[r2SCAN with spin–orbit coupling] cubic SrTiO₃: conduction spin splitting coefficient α = 0.00 eV Å